* tetragonal Au$_2$HgPbTe$_4$ (No. 121): MACE-MPA-0 (machine-learned potential) (remark: without LO-TO splitting) maximum zone-center phonon frequency (no LO-TO splitting) 125 cm^-1